First-principles data

[r2SCAN+rVV10] VLa2Te5 [P21/m]: volume of the conventional unit cell = 493.6 Å³, number of atoms in the cell = 16
[PBEsol] AlBi2LaO6 [R3]: volume of the conventional unit cell (hexagonal axes, 30 atoms) = 424.9 Å³
[r2SCAN] PaLiK2O4 [P2/m]: volume of the conventional unit cell (Z = 1) = 123.0 Å³, volume per atom = 15.38 Å³
[WC] Cs2AuF [R-3m]: volume of the conventional unit cell (hexagonal axes, 12 atoms) = 405.7 Å³, volume per atom = 33.81 Å³
[LDA] wurtzite CdTe [P63mc]: volume of the conventional unit cell (4 atoms) = 132.7 Å³
[r2SCAN] Cs2CN2 [C2/m]: volume of the conventional unit cell = 242.0 Å³, number of atoms in the cell = 10
[PBEsol] NaCsPH [P3m1]: volume of the conventional unit cell = 105.2 Å³, number of formula units Z = 1, volume per atom = 26.29 Å³
[SevenNet-0+D3(BJ) (machine-learned potential)] InCd2AgO4 [I-42m]: volume of the conventional unit cell = 266.7 Å³, number of formula units Z = 2, volume per atom = 16.67 Å³
[rev-vdW-DF2] tin(IV) selenide [P21/c]: volume of the conventional unit cell = 362.9 Å³, number of formula units Z = 4, volume per atom = 30.24 Å³
[r2SCAN+D3(BJ)] AlInS2Se [Cmc21]: volume of the conventional unit cell = 465.3 Å³, number of formula units Z = 4
[r2SCAN] Mo9Ge [P42/mmc]: volume of the conventional unit cell = 622.8 Å³, number of formula units Z = 4, volume per atom = 15.57 Å³
[LDA] Ag3SBr [R3]: volume of the conventional unit cell (hexagonal axes) = 303.0 Å³, number of formula units Z = 3
[r2SCAN+rVV10] K2BaHgTe2 [P-3m1]: volume of the conventional unit cell = 215.8 Å³, number of atoms in the cell = 6
[r2SCAN+rVV10] BPS3 [P212121]: volume of the conventional unit cell = 457.8 Å³, number of formula units Z = 4, volume per atom = 22.89 Å³
[r2SCAN] Cu4KSb2 [R-3m]: volume of the conventional unit cell (hexagonal axes) = 433.4 Å³, number of formula units Z = 3
[r2SCAN] Ga5NiSr2Si [Pmmm]: volume of the conventional unit cell = 720.4 Å³, number of formula units Z = 4
[r2SCAN+SOC] CuAg2Pt3 [P-3m1]: volume of the conventional unit cell = 91.22 Å³, number of formula units Z = 1
[SevenNet-0 (machine-learned potential)] Pd3Sc2Y [P4/mmm]: volume of the conventional unit cell (Z = 1) = 116.9 Å³
[r2SCAN+rVV10] tribarium diantimonide [Pnma]: volume of the conventional unit cell (20 atoms) = 870.2 Å³
[r2SCAN+rVV10] Bi2O2ICl [P4mm]: volume of the conventional unit cell = 129.3 Å³, number of formula units Z = 1
[r2SCAN+rVV10] Tb5BS4 [I4/m]: volume of the conventional unit cell (20 atoms) = 417.8 Å³
[MEAM (force field)] α-Ti [P63/mmc]: volume of the conventional unit cell = 34.70 Å³, number of atoms in the cell = 2
[PBEsol] ZrW2HfC4 [C2/m]: volume of the conventional unit cell = 178.8 Å³, number of formula units Z = 2, volume per atom = 11.18 Å³
[optB88-vdW] scandium monoselenide [P-6m2]: volume of the conventional unit cell = 41.71 Å³, number of atoms in the cell = 2, volume per atom = 20.86 Å³